Computed values

With HSE06, we obtain for Sr replacing Hf complexed with Si replacing Hf in monoclinic hafnia (remark: the host may rearrange around Si_Hf–Sr_Hf(0)) a transition level above valence band (0/-2) of 1.63 eV and a transition level below conduction band (0/-2) of 4.06 eV.
With HSE06, we obtain for Li at an interstitial site complexed with Al replacing Si in low quartz (silicon dioxide) a transition level above valence band (+1/0) of 0.28 eV and a transition level below conduction band (+1/0) of 7.51 eV.
Calculations on interstitial Cd in CdZnSe2 in Cm with HSE06 (remark: further charges may be stable) yield a transition level above valence band (+2/+1) of 1.78 eV, a transition level below conduction band (+2/+1) of 0.07 eV, a transition level above valence band (+1/0) of 1.83 eV and a transition level below conduction band (+1/0) of 0.02 eV.
Calculations on Sn replacing Bi in Bi3TaO7 in P-1, #2 (site 2i at 0.27 0.54 0.87) with HSE06 yield a transition level above valence band (+1/-1) of 1.47 eV and a transition level below conduction band (+1/-1) of 2.25 eV.